Compound, Space group, Functional, Remark, ΔEf [eV atom⁻¹]
Re3U2Si5, P4/mnc, DFT-r2SCAN, -, -0.50
Ir4ZrBi3O14, R-3m, DFT-PBEsol, -, -1.33
K6H4S, Cmcm, r²SCAN+rVV10, -, -0.54
ThRbF5, P2_1/c, PBE0, -, -3.98
YMn9Fe3, C2/m, DFT-r2SCAN, -, 0.04
PdIn2, Fddd, DFT-r2SCAN, -, -0.45
PuCs2Br4F2, P-1, r²SCAN+U, -, -2.44
Co2TiP2, P-3m1, DFT-HSE06, doubtful: it includes the strain energy of another functional's geometry, -0.66
KCsPH, P3m1, DFT (LDA), doubtful: it relaxed to a cell whose proportions differ from the given one's by over 8%, -0.46
CaN4, I4/mmm, DFT-r2SCAN, -, -0.33
Pd5Mg4Y, P4/mmm, DFT-r2SCAN, -, -0.73
Mg12O13, Cmme, DFT-r2SCAN, -, -2.78
Zn3HgCd2Te6, P3m1, DFT-PBEsol, -, -0.33
BiVNb5, P4/nmm, DFT-r2SCAN, -, 0.02
CaTiSb3, Pbcm, r²SCAN+rVV10, -, -0.67
Rh2Y3, P4/mbm, DFT-r2SCAN, -, -0.71
Ag3Ti, P4/nmm, DFT-r2SCAN, -, -0.03
CrAcLaN4, P2_1/m, DFT-r2SCAN, -, -1.29
MnRhTiS4, Cm, DFT-r2SCAN, -, -1.08
Au2Ca5Ge, I4/mcm, DFT-r2SCAN, -, -0.70
NpIr2, Fd-3m, DFT-r2SCAN, -, -0.72
Al2Ti2Sc, P4/mbm, DFT-r2SCAN, -, -0.32
Ga2CuTi2, P4/mbm, DFT-r2SCAN, -, -0.37
Al2ZrN, Cmmm, DFT-r2SCAN, -, -0.69